Simulation summary

We ran r2SCAN on Sr6GaGe (P-6) (no spin) and found that its formation energy is -0.33 eV/atom.

When tetragonal BeF2 (I-4m2, no. 119) is calculated with PBE, the formation energy is -3.24 eV/atom. Experiment gives BeF2 (α (hexagonal, α-quartz type)) a formation enthalpy of -245.4 kcal/mol (298 K, calorimetry plus transition enthalpy).

When trigonal Os4B4H (P-3m1, no. 164) is calculated with r2SCAN, the formation energy is -0.07 eV/atom.

We ran rev-vdW-DF2 on rhombohedral NaSnF3 (R3c, no. 161) and found that its formation energy is -2.56 eV/atom.